Task: estimate the EV93 result for rhombohedral Cu2MoNiO6 (R3, #146) (remark: another spin order may be lower).
Answer: magnetic moment per formula unit 3.89 μB

Task: estimate the PBE+U result for tetragonal Co2F8LiY (I422, #97).
Answer: magnetic moment per formula unit 0.00 μB

Q: What does PBE give for CoNiCu2 (P3m1) (remark: another spin order may be lower)?
A: The magnetic moment per formula unit is 2.14 μB.

Q: What does revTPSS give for Cu2MnIn (Fm-3m)?
A: The magnetic moment per formula unit is 3.8 μB.